r2SCAN+U+rVV10 gives rhombohedral VF3·3H2O (R3m) a vibrational entropy (50 K) of 17 J/(mol K), a vibrational entropy (100 K) of 52 J/(mol K), a vibrational entropy (200 K) of 122 J/(mol K), a vibrational entropy (298 K) of 185 J/(mol K), a vibrational entropy (600 K) of 328 J/(mol K) and a vibrational entropy (1000 K) of 455 J/(mol K).
r2SCAN+rVV10 gives amorphous C63B20N17 at 2.877 g/cm³ (remark: a learned potential made the glass) a vibrational entropy at 300 K of 0.619 k_B per atom and a zero-point energy of 158 meV/atom.
r2SCAN+rVV10 gives hexagonal ordered WSe0.5S1.5 (P-6m2) a volume at 300 K of 18.86 Å³/atom, a density at 300 K of 7.96 g/cm³, a static bulk modulus of 41 GPa, a bulk modulus at 0 K of 39 GPa, a bulk modulus at 300 K of 38 GPa and a heat capacity at constant pressure at 300 K of 65.1 J/(mol K).
r2SCAN predicts that MgHf4Se8 (C2/m) has an energy above hull of 6 meV/atom, a cohesive energy of 5.15 eV/atom, a states at Fermi level of 0.33 per eV per atom, an unenhanced Sommerfeld coefficient of 10.1 mJ/(mol K²), a density of 7.24 g/cm³ and a formation energy with spin-orbit coupling of -1.498 eV/atom.
r2SCAN, harmonic predicts that NaBa2N (R3m) has a ratio of the lowest phonon gap's upper edge to its lower (1 if there is no gap) by r2SCAN of 1.22, a zero-point energy by r2SCAN of 21.8 meV per atom and a vibrational entropy at 298 K by r2SCAN of 178.8 J/(mol K).
PBEsol+DMFT gives HfRh2Cu (P4/mmm) an electronic heat capacity coefficient γ of 9.696 mJ/(mol K²).
PBEsol+DMFT predicts that Nb4O5 (P42/nmc) (-1.2% biaxial strain in the (100) plane) has an electronic heat capacity coefficient γ of 4.302 mJ/(mol K²).
r2SCAN predicts that Sc3SnB (Pm-3m) has an energy above hull of 0.0 meV/atom, a cohesive energy of 4.99 eV/atom, a states at Fermi level of 0.24 per eV per atom, an unenhanced Sommerfeld coefficient of 2.85 mJ/(mol K²), a density of 4.37 g/cm³ and a formation energy with spin-orbit coupling of -0.688 eV/atom.
r2SCAN gives cubic Ca3 Cu6 Ga2 (Im-3m) an energy above hull of 54 meV/atom, a cohesive energy of 3.42 eV/atom, a states at Fermi level of 0.57 per eV per atom, an unenhanced Sommerfeld coefficient of 14.9 mJ/(mol K²) and a density of 5.53 g/cm³.
r2SCAN+rVV10 gives melt-quenched amorphous Te-Si (30 at.% Si, balance Te) (remark: a learned potential made the glass) a vibrational entropy at 300 K of 5.08 k_B per atom and a zero-point energy of 29.6 meV/atom.
r2SCAN gives LaY2Mg3RhIr2 (Amm2) an energy above hull of 13 meV/atom, a cohesive energy of 4.78 eV/atom, a states at Fermi level of 0.54 per eV per atom, an unenhanced Sommerfeld coefficient of 11.34 mJ/(mol K²), a density of 7.66 g/cm³ and a formation energy with spin-orbit coupling of -0.653 eV/atom.
r2SCAN gives hexagonal B1 O9 Tb3 W1 (P63) a vibrational entropy (50 K) of 21 J/(mol K), a vibrational entropy (100 K) of 73 J/(mol K), a vibrational entropy (200 K) of 181 J/(mol K), a vibrational entropy (298 K) of 272 J/(mol K), a vibrational entropy (600 K) of 472 J/(mol K) and a vibrational entropy (1000 K) of 638 J/(mol K).
PBEsol+DMFT predicts that Cu2VTe3 (P21/m) has an electronic heat capacity coefficient γ of 55.548 mJ/(mol K²).
r2SCAN predicts that monoclinic Co1 Ir1 (C2/m) has an energy above hull of 11 meV/atom, a cohesive energy of 5.91 eV/atom, a states at Fermi level of 0.92 per eV per atom, an unenhanced Sommerfeld coefficient of 4.32 mJ/(mol K²), a density of 16.29 g/cm³ and a formation energy with spin-orbit coupling of 0.005 eV/atom.
r2SCAN predicts that monoclinic C1 K3 O8 V1 (Cm) has an isochoric heat capacity (50 K) of 64 J/(mol K), an isochoric heat capacity (100 K) of 131 J/(mol K), an isochoric heat capacity (200 K) of 199 J/(mol K), an isochoric heat capacity (298 K) of 235 J/(mol K), an isochoric heat capacity (600 K) of 287 J/(mol K) and an isochoric heat capacity (1000 K) of 308 J/(mol K).
PBEsol+DMFT predicts that corundum-type V2O3 has an electronic heat capacity coefficient γ of 79.90 mJ/(mol K²).
r2SCAN gives tetragonal ordered Y2Mg0.5Zn0.5 (P4/mmm) an energy above hull of 29 meV/atom, a cohesive energy of 3.42 eV/atom, a states at Fermi level of 0.86 per eV per atom, an unenhanced Sommerfeld coefficient of 6.09 mJ/(mol K²) and a density of 4.39 g/cm³.
r2SCAN gives Zr3Cu4Zn4 (C2/m) an energy above hull of 77 meV/atom, a cohesive energy of 3.71 eV/atom, a states at Fermi level of 0.66 per eV per atom, an unenhanced Sommerfeld coefficient of 17.2 mJ/(mol K²) and a density of 7.67 g/cm³.
r2SCAN predicts that LaSc2Co (C2/m) has an energy above hull of 106 meV/atom, a cohesive energy of 4.22 eV/atom, a states at Fermi level of 0.93 per eV per atom, an unenhanced Sommerfeld coefficient of 8.76 mJ/(mol K²) and a density of 4.96 g/cm³.
r2SCAN gives tetragonal Rh2 Ru1 (I4/mmm) an energy above hull of 9 meV/atom, a cohesive energy of 5.72 eV/atom, a states at Fermi level of 0.93 per eV per atom, an unenhanced Sommerfeld coefficient of 6.57 mJ/(mol K²) and a density of 12.45 g/cm³.
r2SCAN predicts that tetragonal Rh1 Ta1 (P4/mmm) has an energy above hull of 23 meV/atom, a cohesive energy of 7.20 eV/atom, a states at Fermi level of 0.71 per eV per atom, an unenhanced Sommerfeld coefficient of 3.32 mJ/(mol K²), a density of 15.1 g/cm³ and a formation energy with spin-orbit coupling of -0.504 eV/atom.
PBEsol+DMFT predicts that hexagonal Ge2 Ru6 Si1 (P-62m) has an electronic heat capacity coefficient γ of 35.991 mJ/(mol K²).
r2SCAN+U gives rhombohedral Al1 Fe1 La2 O6 (R-3) an isochoric heat capacity (50 K) of 31 J/(mol K), an isochoric heat capacity (100 K) of 82 J/(mol K), an isochoric heat capacity (200 K) of 157 J/(mol K), an isochoric heat capacity (298 K) of 195 J/(mol K), an isochoric heat capacity (600 K) of 233 J/(mol K) and an isochoric heat capacity (1000 K) of 243 J/(mol K).
PBEsol+DMFT gives Nb2Rh2In (I4/mmm) an electronic heat capacity coefficient γ of 13.325 mJ/(mol K²).